Simulation summary

Calculations on Mg3SeTe2 in Cc, #9 with r2SCAN+rVV10 yield an electron effective mass at 8° from the a axis of 0.21 m_e, an electron effective mass m_e* along the b direction of 0.21 m_e and an effective electron mass at 8° to the ab-plane normal of 0.21 m_e.
With r2SCAN+rVV10, we obtain for C24H46Cl2P2Pd in P-1, #2 a conduction-band effective mass 15° off the ac-plane normal of 1.2 m_e and an electron effective mass at 12° from the a axis of 1.4 m_e.